DFT results

Task: estimate the r2SCAN+rVV10 result for orthorhombic VCrSe2Cl2 (Pmm2).
Answer: E_exf per unit area 16.8 meV/Å²